Compound  Symmetry  Theory  Result
chalcopyrite TlAgSe2  I-42d  r²SCAN  unit-cell volume 468.2 Å³; number of formula units Z 4; volume per atom 29.26 Å³
Co2Si-type Fe2P  -  r²SCAN  unit-cell volume 133.2 Å³; number of formula units Z 4
PbBe2Hf2Te2  Cmmm  r2SCAN+rVV10  unit-cell volume (14 atoms) 285.5 Å³
Ni13Y3B2  P6/mmm  PBE  unit-cell volume (Z = 1) 229.9 Å³
alpha-Sn  Fd-3m  PBEsol  unit-cell volume (8 atoms) 279.8 Å³; volume per atom 34.97 Å³
CuScMg2  I4/mmm  r²SCAN  unit-cell volume (16 atoms) 312.5 Å³
SrKAs  P4/nmm  r2SCAN+rVV10  unit-cell volume (Z = 2) 224.3 Å³
SnZnAsP  I212121  PET-MAD-S 1.6+D3(BJ) (machine-learned potential)  unit-cell volume (16 atoms) 376.8 Å³
Al4In2Sb3As3  P3m1  r²SCAN  unit-cell volume (Z = 1) 334.1 Å³; volume per atom 27.84 Å³
K4MgP14  P-1  r²SCAN  unit-cell volume 1042 Å³; number of formula units Z 2
Zn2Mg3S3Se2  R3m  CHGNet 0.3.0 (machine-learned potential)  unit-cell volume (hexagonal axes, 30 atoms) 705.3 Å³
BeAl2SiN4  Pc  r²SCAN  unit-cell volume (Z = 2) 149.6 Å³
monoclinic Pt3Si  -  r²SCAN  unit-cell volume 238.2 Å³; number of atoms in the cell 16
SnRh5  Cmmm  BLYP  unit-cell volume (Z = 2) 192.5 Å³
α-Ta2C  -  HSE06  unit-cell volume (Z = 1) 41.22 Å³
SnMg4SiO8  P2/m  PBE  unit-cell volume 144.6 Å³; number of formula units Z 1; volume per atom 10.33 Å³
Mn3YBa2O8  P4/mmm  r2SCAN+U  unit-cell volume (Z = 1) 178.6 Å³; volume per atom 12.76 Å³
Pt2Ba6PI3  C2/m  r2SCAN+rVV10  unit-cell volume 928.3 Å³; number of atoms in the cell 24
CuNb2BS2  P3m1  PBE  unit-cell volume (Z = 1) 90.96 Å³
chalcopyrite CuBSe2  -  SevenNet-l3i5 (machine-learned potential)  unit-cell volume 276.6 Å³; number of atoms in the cell 16
Ca3TeO4Br2  Amm2  r²SCAN  unit-cell volume 381.8 Å³; number of atoms in the cell 20; volume per atom 19.09 Å³
Fe8AuB8  Pmmn  r²SCAN  unit-cell volume (Z = 4) 586.8 Å³
ScAgTe2  I-42d  HSE06  unit-cell volume 548.8 Å³; number of atoms in the cell 16
AlP  P63/mmc  r²SCAN  unit-cell volume 78.21 Å³; number of formula units Z 2